- Lu2Sc2InN5 in C2: MACE-MPA-0 (machine-learned potential) volume of the conventional unit cell (Z = 4) 496.8 Å³, volume per atom 12.42 Å³
- GdH2Br in R-3m, no. 166: r2SCAN+rVV10 cell volume V (hexagonal axes) 385.2 Å³, number of formula units Z 6